We ran DFT-r2SCAN on Ge2Ta2O8(SO4) (No. 9) and found that its static dielectric constant is 9.7.

When CsNaOsO4 (No. 82) is calculated with DFT-PBEsol (remark: doubtful), the static dielectric constant is 4.8.